{"compound": "P₂₄Ta₁₅Ti₄₆Zr₁₅ metallic glass", "method": "r²SCAN", "remark": "a learned potential made the glass", "KG electrical resistivity at 300 K [micro-ohm cm]": 201}